Simulation summary

crystal, space group, functional, remark, result
ZrNb3, Cmmm, ADP (force field), doubtful: it relaxed to a cell whose proportions differ from the given one's by over 8%, unit cell volume 151.5 Å³; number of formula units Z 2
WRuCo2, No. 123, optB88-vdW, -, conventional cell volume (Z = 1) 50.20 Å³
Sn3Pb3O8, No. 6, DFT (r2SCAN), -, unit cell volume (14 atoms) 241.0 Å³
TaPSe, No. 71, BEEF-vdW, -, unit cell volume 213.7 Å³; number of formula units Z 4
YbNi2P2, No. 139, DFT (r2SCAN), -, unit-cell volume (Z = 2) 137.1 Å³
C8H4As2, No. 14, HSE06+D3, -, cell volume V 451.8 Å³; number of atoms in the cell 28; volume per atom 16.14 Å³
cubic antiperovskite Na3TeH, -, DFT-PBEsol, -, unit-cell volume 104.2 Å³; number of formula units Z 1
IO2, No. 14, DFT (r2SCAN), -, unit cell volume (24 atoms) 400.3 Å³
Ta2Nb2CN3, No. 156, PET-OMat-S (machine-learned potential), -, unit cell volume (Z = 1) 89.39 Å³; volume per atom 11.17 Å³
α-Cd3P2, P42/nmc, B3LYP, -, volume of the conventional unit cell (Z = 8) 1015 Å³
La4AsPCl4, No. 12, HSE06+D3(BJ), -, volume of the unit cell (Z = 2) 554.1 Å³; volume per atom 27.71 Å³
CsCuF3, I4/mcm, PET-MAD-S 1.6 (machine-learned potential), -, cell volume (Z = 4) 325.8 Å³; volume per atom 16.29 Å³
ZrCl4, P2/c, DFT-PBE, -, cell volume V 357.0 Å³; number of formula units Z 2
Au2HgGeTe4, No. 121, DFT (r2SCAN), -, cell volume V 506.9 Å³; number of atoms in the cell 16
NaBi(IO3)4, Cc, r2SCAN+rVV10, -, unit cell volume 2203 Å³; number of atoms in the cell 144; volume per atom 15.30 Å³
Nb4WMo, No. 164, DFT-PBEsol, -, cell volume V 100.3 Å³; number of formula units Z 1; volume per atom 16.71 Å³